compound  space group  system  functional  remark  result
rhombohedral cesium lithium scandium chloride (Cs2LiScCl6)  R-3m  H_i  HSE06  -  (+1/-1) level relative to the valence band maximum 3.90 eV; (+1/-1) level's depth below the conduction band minimum 1.52 eV
rhombohedral potassium thallium oxide (KTlO2)  R-3m  Tl_i  r²SCAN with HSE06 band edges  further charges may be stable  (+3/+1) level relative to the valence band maximum 1.50 eV; (+3/+1) level's depth below the conduction band minimum 0.58 eV
tetragonal magnesium phosphide (MgP2)  P4_32_12  V_Mg  r²SCAN with HSE06 band edges  further charges may be stable  (0/-1) level relative to the valence band maximum 0.83 eV; (0/-1) level's depth below the conduction band minimum 1.32 eV; (-1/-2) level relative to the valence band maximum 1.30 eV; (-1/-2) level's depth below the conduction band minimum 0.85 eV
m-HfO2  -  C_O–C_O pair  HSE06  a level of C_O–C_O may be missing  (+2/+1) level relative to the valence band maximum 3.54 eV; (+2/+1) level's depth below the conduction band minimum 2.15 eV; (+1/0) level relative to the valence band maximum 3.66 eV; (+1/0) level's depth below the conduction band minimum 2.02 eV; (0/-1) level relative to the valence band maximum 4.13 eV; (0/-1) level's depth below the conduction band minimum 1.56 eV
rutile SnO2  P42/mnm  vacancy of O next to a vacancy of Sn  HSE06  v_O–v_Sn can rearrange into a lower defect  (-1/-2) level relative to the valence band maximum 1.93 eV; (-1/-2) level's depth below the conduction band minimum 0.91 eV
tetragonal Rb5LiO2Te  P4/mmm  Mg_Li  r²SCAN+rVV10 with HSE06 band edges  -  (+1/0) level relative to the valence band maximum 1.18 eV; (+1/0) level's depth below the conduction band minimum 0.77 eV
normal spinel Mg2TiO4  -  Cl_O  HSE06  further charges may be stable  (+1/0) level relative to the valence band maximum 4.35 eV; (+1/0) level's depth below the conduction band minimum 1.95 eV
orthorhombic Ga2GeO5  Cmcm  Ge_i  HSE06  further charges may be stable  (+2/+1) level relative to the valence band maximum 4.48 eV; (+2/+1) level's depth below the conduction band minimum 0.07 eV; (+1/0) level relative to the valence band maximum 4.53 eV; (+1/0) level's depth below the conduction band minimum 0.02 eV
gallium nitride (GaN)  -  C_N–Sn_Ga pair  HSE06  -  (+1/0) level relative to the valence band maximum 0.15 eV; (+1/0) level's depth below the conduction band minimum 3.04 eV
Ba3In2O6  I4/mmm  interstitial Ba  r²SCAN with HSE06 band edges  further charges may be stable  (+2/+1) level relative to the valence band maximum 2.05 eV; (+2/+1) level's depth below the conduction band minimum 0.04 eV; (+1/0) level relative to the valence band maximum 2.09 eV; (+1/0) level's depth below the conduction band minimum 0.01 eV
orthorhombic tantalum nickel sulfide (Ta2Ni3S8)  Pbam  Ni_i  r²SCAN with HSE06 band edges  further charges may be stable  (+1/0) level relative to the valence band maximum 0.87 eV; (+1/0) level's depth below the conduction band minimum 0.22 eV
monoclinic ordered ZnSiAs1.5P0.5  C2  O_P  r²SCAN with HSE06 band edges  -  (+1/-1) level relative to the valence band maximum 1.11 eV; (+1/-1) level's depth below the conduction band minimum 0.68 eV
alpha-Al2O3  R-3c  Y on Al's site next to a vacancy of O  HSE06  a lower state of Y_Al–v_O(+3) may be missing  (+3/+2) level relative to the valence band maximum 0.24 eV; (+3/+2) level's depth below the conduction band minimum 7.87 eV
Ag2InGaTe4  I-4  Ga vacancy  HSE06  -  (0/-1) level relative to the valence band maximum 0.23 eV; (0/-1) level's depth below the conduction band minimum 0.91 eV
tetragonal rubidium cadmium chloride (Rb2CdCl4)  I4/mmm  Cd_Rb  HSE06  -  (+1/-1) level relative to the valence band maximum 3.55 eV; (+1/-1) level's depth below the conduction band minimum 1.03 eV
rhombohedral scandium gallium oxide (Sc3GaO6)  R-3  Mg_Ga, Wyckoff site 3b, x = 0, y = 0, z = 0.5  DD-RSH-CAM  further charges may be stable  (+1/0) level relative to the valence band maximum 1.38 eV; (+1/0) level's depth below the conduction band minimum 6.44 eV; (0/-1) level relative to the valence band maximum 1.57 eV; (0/-1) level's depth below the conduction band minimum 6.25 eV
orthorhombic CaSe2O5  Pbca  O_i  DD-RSH-CAM  -  (+2/+1) level relative to the valence band maximum 0.38 eV; (+2/+1) level's depth below the conduction band minimum 6.20 eV; (+1/0) level relative to the valence band maximum 2.13 eV; (+1/0) level's depth below the conduction band minimum 4.46 eV; (0/-1) level relative to the valence band maximum 2.57 eV; (0/-1) level's depth below the conduction band minimum 4.01 eV
tetragonal ordered Ga0.5Al0.5P  P-4m2  Mg_Al  r²SCAN with HSE06 band edges  -  (0/-1) level relative to the valence band maximum 0.06 eV; (0/-1) level's depth below the conduction band minimum 2.23 eV
Si  -  Sn_Si–Cu_i pair  HSE06  -  (+1/0) level relative to the valence band maximum 1.06 eV; (+1/0) level's depth below the conduction band minimum 0.09 eV
monoclinic AsPO4  P2_1/m  V_O, Wyck. 4f, x/a = 0.2, y/b = 0.56, z/c = 0.23  r²SCAN+rVV10 with HSE06 band edges  further charges may be stable; By its imaginary polar vibration the perfect crystal would distort at 0 K, and these numbers are for the undistorted form  (+2/0) level relative to the valence band maximum 3.07 eV; (+2/0) level's depth below the conduction band minimum 3.07 eV
zinc telluride (ZnTe)  -  Cl_Te–N_Te pair  r²SCAN  the host may rearrange around Cl_Te–N_Te(-2)  (0/-2) level relative to the valence band maximum 1.70 eV
InAlTe3  Cc  Te on In's site  DD-RSH-CAM  further charges may be stable  (+2/+1) level relative to the valence band maximum 0.32 eV; (+2/+1) level's depth below the conduction band minimum 1.50 eV; (+1/0) level relative to the valence band maximum 0.39 eV; (+1/0) level's depth below the conduction band minimum 1.44 eV; (0/-1) level relative to the valence band maximum 0.59 eV; (0/-1) level's depth below the conduction band minimum 1.24 eV
tetragonal Hf3SiO8  I-42m  Si_i  HSE06  further charges may be stable  (-2/-3) level relative to the valence band maximum 6.17 eV; (-2/-3) level's depth below the conduction band minimum 0.15 eV
orthorhombic lanthanum indium sulfide (LaInS3)  Pnma  Cr_In  r²SCAN with HSE06 band edges  -  (+2/0) level relative to the valence band maximum 0.60 eV; (+2/0) level's depth below the conduction band minimum 1.19 eV